Computed values

r2SCAN meta-GGA predicts that HfMoMn4 (space group F-43m) has a D_calc of 9.20 g/cc, an energy relative to competing phases of 82 meV per atom, an E_coh of 4.16 eV atom⁻¹ and a N(E_F) of 0.64 per eV per atom.

r2SCAN+rVV10 shifted to the HSE06 gap gives NaAgGeBr4 (space group Imma, no. 74) a refractive index for 589 nm light polarised parallel to the a-axis of 2.20, an index of refraction along b at a wavelength of 589 nm of 2.21 and an index of refraction for c-polarized light (589 nm) of 2.25.

HSE06 + SOC predicts that holes in IrSbSe4 (space group C2/m, no. 12) has a peak thermoelectric power factor per relaxation time at 600 K for a thermopower magnitude of 100 μV/K or more of 17 ×10¹⁰ W/(m K² s).

vdW-DF2 gives intermetallic BaCaMg (space group Imma, no. 74) a V/N of 42 Å³/atom.

r2SCAN shifted to the HSE06 gap predicts that the lithium magnesium aluminum sulfide LiMg2AlS4 (space group Pmn2_1, no. 31) has a RI (long-wavelength limit) of 1.99, a high-frequency dielectric constant of 3.98, a 589 nm refractive index of 2.05, a long-wavelength birefringence of 0.014, a 589 nm birefringence of 0.017 and an Abbe's number of 26.

r2SCAN meta-GGA gives the scandium zirconium nitride Sc5Zr4N10 (space group C2/m, no. 12) an absorption cross section per unit volume of a small sphere in water from 400 to 700 nm of 7.4 μm²/μm³ and an absorption cross section per unit volume of a small sphere in water from 700 to 1350 nm of 8.9 μm²/μm³.

r2SCAN+rVV10 predicts that In4Se3S (space group P6_3mc, no. 186) has a V/N of 29 Å³/atom.

r2SCAN+U gives the manganese titanium oxide MnTiO4 (space group Cccm, no. 66) a density-of-states mass of conduction electrons of 5.9 m0, an effective density of states in the conduction band at room temperature of 3.6e+20 per cm³, a separation between the lowest conduction band and the next one of the same spin of 0.00 eV, an effective mass of a hole (m*_h) of 2.2 m0, a m*_DOS,h of 2.8 m0 and a N_V (300 K) of 1.2e+20 per cm³.

r2SCAN+rVV10 shifted to the HSE06 gap gives the thallium radium oxide Tl2RaO2 (space group R-3m, no. 166) a RI (long-wavelength limit) of 2.59, a high-frequency dielectric constant of 6.71, a 589 nm refractive index of 2.89, a long-wavelength birefringence of 0.082, a 589 nm birefringence of 0.185 and a direct absorption onset at α = 1 μm⁻¹ of 2.33 eV.

r2SCAN+rVV10 predicts that Li4IBrCl2 (space group Pmn21) has a formation energy of -1.8 eV atom⁻¹.

r2SCAN+rVV10 gives F-43m GaP(110) on R-3 Y6WO12(01-12) a work of separation per unit area of 1.27 J m⁻², a minimum interfacial distance of 1.88 Å and an interface dipole (ID) of 2.38 eV.

r2SCAN meta-GGA gives intermetallic LaGa2Al3 (space group C2/m, no. 12) a bare Drude plasma energy of 4.69 eV, a minimum Drude plasma frequency over polarization directions of 2.62 eV, a lowest plasmon frequency of 13.77 eV, a LSPR quality factor −ε′/ε″ (λ = 633 nm) of 0.34, a solar absorptance α_s (opaque) of 31 % and a visible light transmittance of a 10 nm film of 15 %.

r2SCAN+rVV10 predicts that the thallium lead uranium sulfide Tl3Pb2US6 (space group C2/m, no. 12) has a NN U–S separation of 2.63 Å, a NN Pb–S separation of 2.94 Å and a NN Tl–S separation of 3.11 Å.

r2SCAN meta-GGA predicts that Ag2Ga2Sn (space group C2/m) has a NN Ag–Ga separation of 2.65 Å, a shortest Ga–Ga bond length of 2.65 Å and a NN Ag–Sn separation of 2.80 Å.

r2SCAN meta-GGA predicts that the lanthanum erbium sulfide LaErS3 (space group P2_1/m, no. 11) has a shear modulus G of 38.5 GPa, a Young's modulus E of 99.4 GPa, a Poisson ratio of 0.29, a D_calc of 5.68 g/cc, a bulk modulus of 79.5 GPa and a universal anisotropy index A^U of 0.16.

r2SCAN with HSE06 band edges gives V_Ba in orthorhombic barium disilicate a ZPL position for electron capture by a center of charge -1 of 4.09 eV, a relaxation energy for electron capture in charge state -1 of 1.47 eV, an average vibrational quantum for electron capture by a centre of charge -1 of 80 meV, a classical nonradiative multiphonon (NMP) barrier for electron capture in charge state -1 of 1.16 eV, a PL peak position for radiative electron capture by the -1 charge state of 2.61 eV and an emission FWHM at room temperature for electron capture in charge state -1 of 0.85 eV.

r2SCAN+rVV10 predicts that YAuAg (space group Cmcm) has a V/N of 21 Å³/atom.

HSE06 hybrid DFT gives a (001)-oriented surface of C4H16I4N2O2Pb (space group P2_1/c, no. 14) (H-terminated, with HI beneath, from the bulk band edges) a VBM depth below vacuum of 5.7 eV.

HSE06 hybrid DFT gives intermetallic YAg2In4 (space group P4/mmm, no. 123) a V/N of 23 Å³/atom.

r2SCAN meta-GGA gives Mn3CAs (space group Cmcm) (remark: metallic, and in good metals electrons carry most of the heat) a Pugh ratio (K/G) of 1.49, a longitudinal speed of sound of 5.16 km/s, a transverse speed of sound of 3.07 km/s, a Debye sound velocity v_D of 3.40 km/s, a Debye temperature (Θ_D) of 438 K and a minimum lattice thermal conductivity κ_min of 1.2 W/(m K).

r2SCAN meta-GGA predicts that Hf2TiNb4C5 (space group P-1) has a bulk modulus K of 212 GPa.

r2SCAN+rVV10 with HSE06 band edges gives an InGaO3(0001) [P6_3/mmc]/BAs(111)A [F-43m] heterostructure, coincidence cell 2 an E_v(film) - E_v(substrate) of -3.05 eV and an E_c(film) - E_c(substrate) of -1.51 eV.

r2SCAN meta-GGA gives intermetallic Sr13Mg2 (space group P-1, no. 2) a C11 of 25.2 GPa, a C12 of 7.5 GPa, a C13 of 6.8 GPa, a C22 of 22.2 GPa, a C23 of 10.5 GPa and a C33 of 20.6 GPa.

PET-MAD-S 1.6 (machine-learned potential) predicts that the beryllium zinc selenide BeZn3Se4 (space group P-43m, no. 215) (+1.5% uniaxial strain along [001]) has a V/N of 21 Å³/atom.